DFT results

Formula, Space group, Method, Conduction-band Fröhlich electron–phonon coupling constant, Electron polaron binding energy [meV], e⁻ polaron eff. mass [m0], Average energy of the polar longitudinal-optic modes [meV]
BaSrMo₂O₈, "I4̄m2, tetragonal", r2SCAN, 4.13, 182, 3.2, 42